Simulation summary

compound & space group & method & remark & result \\
\hline
Ag2Cu5 & R-3m & PBEsol & - & cell volume (hexagonal axes, 21 atoms) 273.8 Å³; volume per atom 13.04 Å³ \\
In3AlB2N6 & P31m & TPSS & - & volume of the conventional unit cell 136.5 Å³; number of atoms in the cell 12 \\
orthorhombic BaSrNbPbO6 & Pmmm & r2SCAN & - & unit cell volume (10 atoms) 153.9 Å³; volume per atom 15.39 Å³ \\
Y2ZrScP2 & Immm & LDA & - & unit cell volume 235.6 Å³; number of formula units Z 2 \\
MgHg2BeTe4 & P-4m2 & r2SCAN & - & volume of the unit cell 252.0 Å³; number of atoms in the cell 8 \\
monoclinic In3Al2GaN5As & Cm & PET-OMat-S (machine-learned potential) & - & unit cell volume (Z = 2) 362.0 Å³ \\
orthorhombic SrSc2TiO6 & Imm2 & PBEsol & - & cell volume 244.8 Å³; number of formula units Z 2 \\
orthorhombic Zr2AuZn & Pmmm & OFR2 & - & unit-cell volume (Z = 1) 74.31 Å³ \\
orthorhombic Zr2Nb2CO3 & Cmmm & PBEsol & - & volume of the unit cell 183.1 Å³; number of atoms in the cell 16 \\
monoclinic CaCo2PtO6 & C2 & r2SCAN & - & volume of the unit cell 237.0 Å³; number of formula units Z 2; volume per atom 11.85 Å³ \\
tetragonal SrV2F12 & P-4m2 & r2SCAN+rVV10 & - & unit-cell volume (Z = 1) 219.3 Å³ \\
tetragonal NbCoNiAl & P4mm & PET-OMat-S (machine-learned potential) & - & cell volume V (Z = 1) 52.16 Å³ \\
fcc rhodium & - & PET-OMAD-S (machine-learned potential) & - & unit cell volume 53.91 Å³; number of atoms in the cell 4 \\
triclinic TiRu3O6 & P-1 & r2SCAN+U & - & conventional cell volume (80 atoms) 868.8 Å³ \\
cubic NiAg7 & Fm-3m & HISS & - & unit-cell volume 537.3 Å³; number of formula units Z 4 \\
rhombohedral Ni2FeSbO6 & R3 & r2SCAN+U & - & unit-cell volume (hexagonal axes, Z = 3) 316.2 Å³ \\
CrO & P42/mmc & PBEsol & not the ground state & unit cell volume 44.82 Å³; number of atoms in the cell 4; volume per atom 11.21 Å³ \\
3R-tantalum diselenide & - & vdW-DF3-opt2 & - & unit cell volume (hexagonal axes) 197.0 Å³; number of formula units Z 3 \\
NaYSeTe & R3m & HSE06 & - & volume of the unit cell (hexagonal axes) 342.0 Å³; number of formula units Z 3 \\
indium antimonide-I & - & RPBE & - & cell volume 305.8 Å³; number of atoms in the cell 8; volume per atom 38.22 Å³ \\
CaZnLaAg & P4mm & r2SCAN+SOC & - & unit cell volume (Z = 1) 103.8 Å³; volume per atom 25.96 Å³ \\
triclinic Hf3ZrSe8 & P-1 & PBE+D3(BJ) & - & volume of the conventional unit cell (24 atoms) 582.7 Å³ \\
tetragonal RbTaTeO6 & P4_122 & r2SCAN & - & cell volume V (36 atoms) 544.3 Å³ \\
cubic hafnium(IV) nitride & Fd-3m & rSCAN & - & unit-cell volume 730.9 Å³; number of formula units Z 8 \\